Simulation summary

- Au4 Li15 (I-43d): PET-MAD corrected by r2SCAN, by thermodynamic integration melting temperature from a DFT-corrected interatomic potential 557 K, enthalpy of fusion from a DFT-corrected potential 97 kJ/mol, solid-to-liquid volume change predicted by a DFT-corrected ML potential 5.3 %